Calculated properties

K₃LaPr₂Te₆ [C2/m, monoclinic] was studied in r2SCAN+rVV10, where its conduction-band density-of-states effective mass equals 1.3 m0, its conduction-band effective DOS at 300 K equals 3.8e+19 per cm³, its gap to the next-higher conduction band equals 0.25 eV, its mh* equals 0.64 m0, its valence band DOS mass equals 1.2 m0 and its effective DOS Nv (T = 300 K) equals 3.1e+19 per cm³.
Within DFT (r2SCAN), FeGa3 [P42/mnm] is found to have a conduction-band density-of-states effective mass of 1.9 m0, a conduction-band effective DOS at 300 K of 6.4e+19 per cm³, a gap to the next-higher conduction band of 0.00 eV, a mh* of 1.6 m0, a valence band DOS mass of 4.2 m0 and an effective DOS Nv (T = 300 K) of 2.2e+20 per cm³.
MgMnHfSe₄ [Imma, orthorhombic] was studied in DFT (r2SCAN), where its conduction-band density-of-states effective mass equals 0.58 m0, its conduction-band effective DOS at 300 K equals 1.1e+19 per cm³, its E(next same-spin CB) − E(lowest CB) equals 0.03 eV, its mh* equals 0.97 m0, its valence band DOS mass equals 1.3 m0 and its effective DOS Nv (T = 300 K) equals 3.7e+19 per cm³.
KNaMnH₉ [Pnma, orthorhombic] was studied in DFT (r2SCAN), where its conduction-band density-of-states effective mass equals 5.9 m0, its conduction-band effective DOS at 300 K equals 3.6e+20 per cm³, its gap to the next-higher conduction band equals 0.00 eV, its mh* equals 6.5 m0, its valence band DOS mass equals 11 m0 and its effective DOS Nv (T = 300 K) equals 9.5e+20 per cm³.
AgPtTeO₆ [C2/c, monoclinic] was studied in DFT (r2SCAN), where its conduction-band density-of-states effective mass equals 2.0 m0, its conduction-band effective DOS at 300 K equals 7.1e+19 per cm³, its E(next same-spin CB) − E(lowest CB) equals 2.31 eV, its mh* equals 2.0 m0, its valence band DOS mass equals 4.2 m0 and its effective DOS Nv (T = 300 K) equals 2.1e+20 per cm³.
layered perovskite RbLaTa₂O₇ was studied in DFT (r2SCAN), where its conduction-band density-of-states effective mass equals 1.4 m0, its conduction-band effective DOS at 300 K equals 4.1e+19 per cm³, its gap to the next-higher conduction band equals 0.04 eV, its mh* equals 3.0 m0, its valence band DOS mass equals 6.5 m0 and its effective DOS Nv (T = 300 K) equals 4.2e+20 per cm³.
Within DFT (r2SCAN), Y₂AgF₇ [R3̄m, rhombohedral] is found to have a conduction-band density-of-states effective mass of 0.92 m0, a conduction-band effective DOS at 300 K of 2.2e+19 per cm³, a gap to the next-higher conduction band of 2.14 eV, a mh* of 11 m0, a valence band DOS mass of 15 m0 and an effective DOS Nv (T = 300 K) of 1.5e+21 per cm³.
Within DFT (r2SCAN), Zn₂Se₃O₈ [C2/c, monoclinic] is found to have a conduction-band density-of-states effective mass of 3.9 m0, a conduction-band effective DOS at 300 K of 1.9e+20 per cm³, a gap to the next-higher conduction band of 0.42 eV, a mh* of 8.1 m0, a valence band DOS mass of 14 m0 and an effective DOS Nv (T = 300 K) of 1.4e+21 per cm³.
Ba3LaNp2O9 [Cm] was studied in DFT (r2SCAN), where its conduction-band density-of-states effective mass equals 17 m0, its conduction-band effective DOS at 300 K equals 1.7e+21 per cm³, its E(next same-spin CB) − E(lowest CB) equals 0.00 eV, its valence band DOS mass equals 19 m0, its effective DOS Nv (T = 300 K) equals 2.1e+21 per cm³ and its VB1–VB2 splitting in the spin channel of the VBM equals 0.06 eV.
Within DFT (r2SCAN), CrSn₃(PO₄)₆ [R3, rhombohedral] is found to have a conduction-band density-of-states effective mass of 20 m0, a conduction-band effective DOS at 300 K of 2.3e+21 per cm³, a gap to the next-higher conduction band of 0.01 eV, a mh* of 8.2 m0, a valence band DOS mass of 15 m0 and an effective DOS Nv (T = 300 K) of 1.4e+21 per cm³.
Ac₂PuH₈ [Immm, orthorhombic] was studied in DFT (r2SCAN), where its conduction-band density-of-states effective mass equals 6.1 m0, its conduction-band effective DOS at 300 K equals 3.8e+20 per cm³, its E(next same-spin CB) − E(lowest CB) equals 0.01 eV, its mh* equals 7.1 m0, its valence band DOS mass equals 9.3 m0 and its effective DOS Nv (T = 300 K) equals 7.1e+20 per cm³.
Within r2SCAN+U, CeFe₂F₈ [Cm, monoclinic] is found to have a conduction-band density-of-states effective mass of 32 m0, a conduction-band effective DOS at 300 K of 4.5e+21 per cm³, an E(next same-spin CB) − E(lowest CB) of 0.00 eV, an exchange splitting between the conduction band minima of the two spin channels of 2.43 eV, a valence band DOS mass of 30 m0 and an effective DOS Nv (T = 300 K) of 4.1e+21 per cm³.
Within r2SCAN+rVV10, YBiOS2 [P4/nmm] is found to have a conduction-band density-of-states effective mass of 0.97 m0, a conduction-band effective DOS at 300 K of 2.4e+19 per cm³, a gap to the next-higher conduction band of 0.00 eV, a mh* of 0.17 m0, a valence band DOS mass of 1.1 m0 and an effective DOS Nv (T = 300 K) of 2.7e+19 per cm³.
C6H20CuMnO16 [P-1] was studied in r2SCAN+U+rVV10, where its conduction-band density-of-states effective mass equals 14 m0, its conduction-band effective DOS at 300 K equals 1.3e+21 per cm³, its E(next same-spin CB) − E(lowest CB) equals 2.54 eV, its exchange splitting between the conduction band minima of the two spin channels equals 2.54 eV, its mh* equals 39 m0 and its valence band DOS mass equals 10 m0.
Rb₃Y₂PuSe₆ [C2/m, monoclinic] was studied in r2SCAN+rVV10, where its conduction-band density-of-states effective mass equals 13 m0, its conduction-band effective DOS at 300 K equals 1.2e+21 per cm³, its E(next same-spin CB) − E(lowest CB) equals 0.00 eV, its exchange splitting between the conduction band minima of the two spin channels equals 0.59 eV, its valence band DOS mass equals 18 m0 and its effective DOS Nv (T = 300 K) equals 1.8e+21 per cm³.
Within r2SCAN+rVV10, C14H12N2O4SZn [P-1] is found to have a conduction-band density-of-states effective mass of 4.8 m0, a conduction-band effective DOS at 300 K of 2.6e+20 per cm³, a gap to the next-higher conduction band of 0.11 eV, a mh* of 10 m0, a valence band DOS mass of 8.6 m0 and an effective DOS Nv (T = 300 K) of 6.3e+20 per cm³.